First-principles data

Li2In(HPO4)(PO4) (P21) was studied in r2SCAN, where its unit-cell volume (28 atoms) equals 300.4 Å³ and its volume per atom equals 10.73 Å³. Within PBEsol, RuSeTe (P21/c) is found to have a cell volume V (Z = 4) of 242.3 Å³. Within PET-OMAD-S (machine-learned potential), ordered Ge0.125Si0.875 (#156) is found to have a cell volume (8 atoms) of 162.5 Å³ and a volume per atom of 20.31 Å³. Within HSE06, Ca2SnSe4 (#55) is found to have a unit-cell volume (Z = 2) of 367.2 Å³ and a volume per atom of 26.23 Å³.